Formula; Theory; Remark; Frozen-ion inverse interfacial capacitance [m²/F]; Frozen-ion interfacial contribution to the equivalent oxide thickness [angstrom]
Pn-3m SiC2N4(100), distorted by relaxation, on Im-3m Nb(100); r2SCAN+rVV10; "an idealized interface; this method failed its lab check"; -9.3; -3.2